At the r2SCAN, harmonic, at constant volume level, Y₃Zr₂N₄ [C2/m] shows a molar heat capacity at constant volume at 298 K (harmonic, r²SCAN) of 187.2 J/(mol K).
At the r2SCAN, harmonic, at constant volume level, Y₂Ni₃Si₅ [Ibam] shows a molar heat capacity at constant volume at 298 K (harmonic, r²SCAN) of 219 J/(mol K).
At the r2SCAN, harmonic, at constant volume level, MoGaGe [P3₂12] (at: A) shows a molar heat capacity at constant volume at 298 K (harmonic, r²SCAN) of 69.9 J/(mol K).
At the r2SCAN, harmonic, at constant volume level, AcNi₂ [P6/mmm] shows a molar heat capacity at constant volume at 298 K (harmonic, r²SCAN) of 72.3 J/(mol K).